Simulation summary

According to PBEsol, In2 Ti1 Zr9 (Pmmm, No. 47) has a volume of the conventional unit cell of 257.2 Å³, a number of formula units Z of 1 and a volume per atom of 21.43 Å³. At the LDA level, K2ZnSiO4 (I-4) shows a unit-cell volume (16 atoms) of 217.9 Å³. At the MACE-MPA-0 (machine-learned potential) level, ZrSiO4 (F-43m) shows a unit-cell volume (24 atoms) of 579.2 Å³. At the HSE06 level, Br2 I1 In1 (P6<sub>3</sub>/mmc, No. 194) (remark: doubtful: two programs disagree under PBEsol) shows a unit cell volume of 401.6 Å³, a number of atoms in the cell of 8 and a volume per atom of 50.20 Å³. At the r2SCAN level, Sr4Hf3ZrO12 (P-1) shows a unit cell volume of 274.2 Å³ and a number of formula units Z of 1. At the MACE-MPA-0 (machine-learned potential) level, Co1 Ge2 Pd1 Pt2 Si2 (Pm, No. 6) shows a conventional cell volume (8 atoms) of 119.9 Å³ and a volume per atom of 14.99 Å³. At the r²SCAN+rVV10 level, Cs1 In1 Sb1 Te1 (C2/c, No. 15) shows a unit cell volume of 1356 Å³ and a number of formula units Z of 8. At the PBEsol level, Hg1 Mn1 Se2 (R-3m, No. 166) shows a cell volume V (hexagonal axes, 12 atoms) of 258.0 Å³. At the rev-vdW-DF2 level, Al1 B1 N2 (Pmma, No. 51) shows a cell volume V (8 atoms) of 93.37 Å³. At the PBE+D3(BJ) level, Hf1 S4 V1 (P2/m, No. 10) shows a volume of the conventional unit cell of 113.1 Å³ and a number of atoms in the cell of 6. At the r2SCAN level, La5 Si4 (Pnma, No. 62) shows a unit cell volume of 1020 Å³, a number of formula units Z of 4 and a volume per atom of 28.33 Å³. According to HSE06, Ni (Pm-3n, No. 223) (remark: doubtful) has a unit cell volume of 92.23 Å³ and a number of atoms in the cell of 8. At the PBE+D3(BJ) level, Nb3 S5 Se1 (Cm, No. 8) shows a volume of the unit cell of 340.4 Å³ and a number of formula units Z of 2. At the SevenNet-0 (machine-learned potential) level, Ga2 In1 O6 Sc1 (P-3m1, No. 164) shows a unit cell volume of 116.6 Å³ and a number of atoms in the cell of 10. At the r2SCAN level, Ru1 Si1 Ti1 (Ima2, No. 46) shows a volume of the conventional unit cell (Z = 12) of 507.6 Å³. According to r2SCAN, Ba3Lu4O9 (R-3) has a volume of the unit cell (hexagonal axes, 48 atoms) of 775.7 Å³ and a volume per atom of 16.16 Å³. According to r²SCAN+D3(BJ), N2 O1 Ti2 (C2/m, No. 12) has a unit cell volume of 215.1 Å³ and a number of formula units Z of 4. According to PBEsol, Hf1 N12 Nb6 Ta4 Zr1 (Cm, No. 8) has a volume of the conventional unit cell of 509.2 Å³ and a number of formula units Z of 2. At the r2SCAN level, Ge3 Pt1 S1 Se3 (Cm, No. 8) (remark: doubtful: it relaxed to a cell whose proportions differ from the given one's by over 8%) shows a volume of the unit cell of 396.8 Å³ and a number of formula units Z of 2. According to PBEsol, Ge1 O5 W1 (Amm2, No. 38) has a conventional cell volume (Z = 2) of 173.4 Å³. According to SevenNet-l3i5 (machine-learned potential), Ga1 La1 O1 Te2 (Pca2<sub>1</sub>, No. 29) has a conventional cell volume of 523.1 Å³ and a number of atoms in the cell of 20. According to PBEsol, Ag2 Li2 S4 Ti1 (I-42m, No. 121) has a unit cell volume of 364.2 Å³, a number of atoms in the cell of 18 and a volume per atom of 20.23 Å³. According to B3LYP+SOC, Au8 F6 S1 (R-3, No. 148) has a unit-cell volume (hexagonal axes, Z = 3) of 820.1 Å³. At the r2SCAN level, SnBi2Sb (C2/m) shows a unit cell volume of 253.8 Å³ and a number of atoms in the cell of 8.